Within HSE, ScVSi (P4/nmm, #129) is found to have a volume of the conventional unit cell of 98.55 Å³ and a number of atoms in the cell of 6.